Calculated properties

When RaHfF6 (space group R-3m) is calculated with DFT-HSE06, the computed band gap is 9.2 eV.

We ran HSE12 on RhBiS (space group P213) and found that its computed widest gap near the Fermi level is 1.114 eV and its computed gap between filled and empty levels is 1.114 eV.

We ran DFT-r2SCAN on SrMoO4 (space group Cmcm) and found that its bulk over shear modulus is 2.54, its longitudinal sound speed is 4.23 km/s, its transverse sound speed is 2.15 km/s, its mean sound speed is 2.41 km/s, its Debye temperature is 281 K and its minimum lattice thermal conductivity is 0.73 W/(m K). In experiments on SrMoO4 (I41/a), the longitudinal speed of sound is 5.106 km/s (298 K, Hill average from single-crystal elastic constants, ultrasonic pulse) and the transverse speed of sound is 2.712 km/s (Hill average from single-crystal elastic constants, ultrasonic pulse). In experiments on SrMoO4 (scheelite, I41/a), the Debye temperature is 252 K (from elastic constants).

We ran r2SCANh on MgAl2O4 (space group Cmcm) and found that its computed smallest direct gap is 7.095 eV.

We ran DFT-r2SCAN on Zr6CoCu (space group I4/mmm) and found that its site moments (Co) is 1.54 μB.

We ran MS1 on ScPdGa5 (space group P4/mmm) and found that its density of states within about 0.2 eV of the Fermi level is 0.331 states/eV per atom.

When LaNi2Pt3 (space group P6/mmm) is calculated with DFT-r2SCAN, the Curie Weiss temperature is 2.8 K.

When Bi16Te23 (space group C2/m) is calculated with DFT-PBEsol, the density is 6.13 g/cm³, the energy above competing phases is 43 meV/atom and the states at Fermi level is 0.25 per eV per atom.

We ran AK13 on NaCaLuH6 (space group P-6) and found that its mean electronic relative permittivity is 3.356, its long-wavelength refractive index (mean over directions) is 1.832 and its birefringence (extraordinary less ordinary index) is 0.066.

We ran DFT-r2SCAN on ScIrSi (space group Pnma) and found that its density is 9.23 g/cm³, its energy above competing phases is -116 meV/atom, its cohesive energy is 6.51 eV/atom and its states at Fermi level is 0.26 per eV per atom.

When post-perovskite Fe2O3 is calculated with r2SCAN+U shifted to the HSE06 gap, the computed onset above band gap is 0.47 eV, the onset of direct absorption at 10 per μm is 3.13 eV, the direct absorption at 589 nm is 0.00 per μm and the efficiency of an ideal solar cell 0.5 μm thick by direct absorption is 6.6 %.

When C on P's site in Ca3Ga2P4 (space group C2/c) (site 8f at 0.15 0.09 0.94) is calculated with DFT-HSE06, the transition level above valence band (0/-1) is 0.01 eV and the transition level below conduction band (0/-1) is 1.67 eV.

When KZn4P2As (space group P4/mmm) is calculated with DFT-PBEsol, the elastic constant C33 is 57.36 GPa, the elastic constant C44 is 8.71 GPa, the Poisson's ratio (Hill average) is 0.304, the longitudinal speed of sound in a polycrystal is 3.799 km/s, the transverse speed of sound in a polycrystal is 2.016 km/s and the elastic Debye temperature is 246.8 K.

When Sr3Pd2Al4 (space group C2/m) is calculated with DFT-r2SCAN, the colour CIELAB (L*) is 82, the colour CIELAB (a*) is 0.00, the colour CIELAB (b*) is 6 and the colour CIELAB (C*) is 6.

When Zn2SnSiO6 (space group R3) (biaxial ε∥ = +2.4%, (11-20) plane) is calculated with SCAN+rVV10, the computed smallest direct gap is 2.379 eV.

When NbPOCl8 (space group Pnma) is calculated with r2SCAN+rVV10, the energy above hull is 0.0 meV/atom, the cohesive energy is 3.62 eV/atom and the density is 2.50 g/cm³.